Calculated properties

Compound	Symmetry	Functional	Result
In6PSb2As3	C2	PET-MAD-S 1.6 (machine-learned potential)	volume of the unit cell (24 atoms) 718.8 Å³
BaSnHf2O6	Pmm2	DFT (LDA)	conventional cell volume (Z = 1) 138.4 Å³
Hf3TiN4	R-3m	DFT-PBEsol	unit cell volume (hexagonal axes) 260.5 Å³; number of formula units Z 3
Sc4Hf3O12	P-1	DFT (r2SCAN)	conventional cell volume 224.0 Å³; number of atoms in the cell 19
hcp Y	P6_3/mmc	LAK	conventional cell volume 70.44 Å³; number of atoms in the cell 2
Y6AlGaC2	Fm-3m	r2SCAN+rVV10	volume of the unit cell 918.4 Å³; number of formula units Z 4
Sr2ZnNAs	P21/m	hybrid DFT (HSE06)	cell volume (10 atoms) 227.9 Å³
BaPd2Cd	Pmmn	SevenNet-l3i5 (machine-learned potential)	unit cell volume (Z = 2) 210.2 Å³; volume per atom 26.28 Å³
Hg3ZnS2Se2	P3m1	MACE-MPA-0 (machine-learned potential)	cell volume 216.8 Å³; number of atoms in the cell 8
LaY2F3At6	Cm	PET-MAD-S 1.6+D3(BJ) (machine-learned potential)	volume of the conventional unit cell (24 atoms) 727.9 Å³; volume per atom 30.33 Å³
Ba3PtPd8	R-3m	DFT (r2SCAN)	cell volume V (hexagonal axes, 36 atoms) 732.8 Å³
RbPbBi	Pnma	DFT (r2SCAN)	volume of the unit cell 1054 Å³; number of formula units Z 8